Simulation summary

compound; theory; remark; pressure in the simulation cell [GPa]
B-H glass (32 at.% H, balance B, 1.469 g/cm3); r2SCAN+rVV10; a learned potential made the glass; 0.0
Si–B–C–N glass (16 at.% Si, 8 at.% B, 46 at.% C and 30 at.% N, 2.898 g/cm3); r2SCAN+rVV10; "a learned potential made the glass; the alloy has partly unmixed"; 7.2
B0.26C0.48N0.26 glass (3.254 g/cm3); r2SCAN+rVV10; "a learned potential made the glass; the glass is under strong stress"; 22.3